Calculated properties

Compound; Space group; Case; Theory; Remark; Result
RhV4S8; P-1; -; DFT (r2SCAN); -; "C45 2.1 GPa; C46 1.8 GPa; C56 5.0 GPa"
Ga2GeTe; I-42d; temperature: 900, carriers: electrons, doping: 19; AMSET, without screening, in r2SCAN with spin-orbit coupling; -; AMSET-predicted Seebeck coefficient α at 900 K for 10¹⁹ cm⁻³ electron doping -273 μV K⁻¹
tetragonal HfO2(100)/pyrochlore Ca2Ta2O7(110) junction, fit 3; -; -; r2SCAN+rVV10; -; "W_sep 2.00 J m⁻²; minimum distance across the interface d_min 1.94 Å; interface dipole -0.880 eV"
ordered Ga0.25Al0.75N; Pmn21; -; DFT (r2SCAN); -; "average Bader volume of Ga 9.1 Å³; average Bader volume of Al 3.8 Å³; average Bader volume of N 16.2 Å³"
TiNb3C4; Pmm2; -; DFT-LDA; doubtful: it includes the strain energy of another functional's geometry; formation enthalpy -0.27 eV atom⁻¹
TiIr3O8; Immm; -; DFT (r2SCAN); -; B0 281 GPa
EuInI3; Cmcm; -; r2SCAN+rVV10; -; conduction-band effective mass 0.51 m_0
Ti3InO; Cmcm; -; DFT (r2SCAN); -; "single-axis rms displacement u_rms (Ti, 298 K) 0.070 Å; single-axis rms displacement u_rms (In, 298 K) 0.073 Å; single-axis rms displacement u_rms (O, 298 K) 0.074 Å"
MgZrTiO5; Cmc21; external pressure of 8 GPa; DFT (r2SCAN); without LO-TO splitting; top zone-centre optical mode 794 cm-1
YMg4Ag5; P4/mmm; -; DFT (r2SCAN); -; "C11 84.7 GPa; C12 60.0 GPa; C13 58.3 GPa; C33 97.9 GPa; C44 45.3 GPa; C66 50.7 GPa"
LiCuZn6; Pmm2; -; DFT (r2SCAN); -; "Cu 3d projected DOS at the Fermi level (states/eV per Cu atom) 0.063; Zn 3d projected DOS at the Fermi level (states/eV per Zn atom) 0.005"
SrSn4Te5; Immm; hole transport; r2SCAN + SOC; The undoped crystal's own electrons and holes change the coefficient by 10 μV/K or more up to 10¹⁸ per cm³ at 600 K and up to 10¹⁹ at 900 K, and the second set's often at heavier doping and lower temperature too. Those values hang on the gap, and on giving electrons and holes the same relaxation time. r2SCAN usually makes a gap too narrow. HSE06 gives these bands a gap of 0.48 eV; "thermopower S with 1e+18 carriers/cm³ at 600 K 324 μV K⁻¹; thermopower S with 1e+19 carriers/cm³ at 600 K 257 μV K⁻¹; thermopower S with 1e+20 carriers/cm³ at 600 K 160 μV K⁻¹; thermopower S with 1e+21 carriers/cm³ at 600 K 58 μV K⁻¹"
NaCaAlF6·H2O; P21/c; -; DFT (r2SCAN); -; "vibrational Helmholtz energy A_vib at 50 K 101 meV atom⁻¹; vibrational Helmholtz energy A_vib at 100 K 100 meV atom⁻¹; vibrational Helmholtz energy A_vib at 200 K 91 meV atom⁻¹; vibrational Helmholtz energy A_vib at 298 K 75 meV atom⁻¹; vibrational Helmholtz energy A_vib at 600 K -8 meV atom⁻¹; vibrational Helmholtz energy A_vib at 1000 K -170 meV atom⁻¹"
TlCdMnCl5; C2/c; -; hybrid DFT (HSE06); -; "computed lowest direct bandgap 4.68 eV; computed band gap including spin-orbit coupling 4.59 eV"
LiTlSeO4; P63; -; DFT (r2SCAN); -; conduction-band effective mass 0.97 m_0
Ba3TeSe2; Immm; -; r2SCAN+rVV10; -; "shear modulus 21.6 GPa; elastic modulus (E) 54.3 GPa; Poisson ratio 0.26; theoretical density 5.02 g/cm³; bulk modulus of elasticity 37.3 GPa; universal anisotropy 1.2"
CsHgInF6; Imma; -; DFT (r2SCAN); -; "energy above hull (E_hull) 27 meV atom⁻¹; cohesive energy (E_coh) 3.45 eV atom⁻¹; theoretical density 5.36 g/cm³; formation energy per atom including spin-orbit coupling -2.465 eV atom⁻¹"
MoNi3 on Ge(110); -; -; DFT (r2SCAN); -; energy per unit interface area 0.57 J m⁻²
SrCaPdAu; Amm2; -; DFT (r2SCAN); -; density of states at the Fermi energy including spin-orbit interaction 0.39 per eV per atom
LaGaTe2; P21/m; -; hybrid DFT (HSE06); -; "computed lowest direct bandgap 1.57 eV; computed band gap including spin-orbit coupling 1.44 eV; computed minimum direct band gap with spin-orbit coupling 1.49 eV"
ordered Cd0.75Zn0.25O; P-43m; biaxial ε∥ = +1%, (110) plane; hybrid DFT (HSE06); -; minimum optical phonon frequency ω_min at the Γ point (imaginary modes negative) 83.81 cm-1
BaMg2(PO4)2; R-3; -; DFT (r2SCAN); -; "√⟨u_c²⟩ of Ba at 298 K 0.104 Å; rms displacement of Ba perpendicular to c at 298 K 0.090 Å; √⟨u_c²⟩ of Mg at 298 K 0.091 Å; rms displacement of Mg perpendicular to c at 298 K 0.067 Å; √⟨u_c²⟩ of P at 298 K 0.072 Å; rms displacement of P perpendicular to c at 298 K 0.060 Å"
CaRuVO6; P-31c; -; r2SCAN shifted to the HSE06 gap; -; "static refractive index n(0) 2.49; optical dielectric constant 6.19; refractive index at 589 nm 2.77; Δn(λ → ∞) 0.405; birefringence Δn at 589 nm 0.630; lowest photon energy with direct absorption coefficient α_dir ≥ 1 μm⁻¹ 2.50 eV"
Sc2ZrN; P63/mmc; -; DFT (r2SCAN); -; atomic volume 17.8 Å3/atom